Simulation summary

Within MACE-MPA-0 (machine-learned potential), YScN2 (yttrium scandium nitride) in C2/m (-1.5% uniaxial strain along [010]) is found to have a volume of 13 Å³ per atom.
Interstitial N in amorphous InGaZnO4 (mean over sites, Fermi level at the valence band's top, against N2 molecules) was studied in HSE06 (remark: this method failed its lab check; a learned potential made the glass), where its defect formation energy E_f in the +1 charge state equals 1.32 eV, its defect formation energy E_f in the 0 charge state equals 3.27 eV, its defect formation energy E_f in the -1 charge state equals 5.68 eV, its defect formation energy E_f in the -2 charge state equals 9.39 eV and its defect formation energy E_f in the -3 charge state equals 12.17 eV.